DFT results

| compound | symmetry | theory | result |
|---|---|---|---|
| NiCuZn2 | P4/mmm | DFT (r2SCAN) | energy above hull 10 meV/atom; cohesive energy 3.04 eV/atom; states at Fermi level 0.42 per eV per atom; unenhanced Sommerfeld coefficient 3.96 mJ/(mol K²); density 8.76 g/cm³ |
| BaCu3Rh4O12 (barium copper rhodium oxide) | Im-3, no. 204 | r2SCAN+U | energy above hull 56 meV/atom; states at Fermi level 0.33 per eV per atom; unenhanced Sommerfeld coefficient 15.6 mJ/(mol K²); density 7.30 g/cm³ |